formula, case, theory, remark, ε(0/1-) − Ev [eV]
amorphous SiO2, "Hf on Si's site, mean over sites", r²SCAN, the same calculation in HSE06 failed its lab check; a learned potential made the glass, 6.44